DFT results

When triclinic C7H9BrClNO4 (P-1, #2) is calculated with r2SCAN+rVV10, the elastic stiffness constant C24 is -3.8 GPa, the elastic stiffness constant C25 is -1.4 GPa, the elastic stiffness constant C26 is 2.1 GPa, the elastic stiffness constant C34 is -0.2 GPa, the elastic stiffness constant C35 is -7.5 GPa and the elastic stiffness constant C36 is 0.1 GPa.